Ni4PtAl5 (P4/mmm, tetragonal) by r2SCAN -> volume of the unit cell (Z = 1) 122.6 Å³
Al2Ga2PAs3 (Pm, monoclinic) by PET-OMAD-S (machine-learned potential) -> volume of the unit cell 177.1 Å³, number of formula units Z 1
RuAuP (F-43m, cubic) by r2SCAN -> volume of the unit cell 185.0 Å³, number of atoms in the cell 12
NaCaPO4 (sodium calcium orthophosphate) (P3m1, trigonal) by r2SCAN+rVV10 -> volume of the unit cell (14 atoms) 177.7 Å³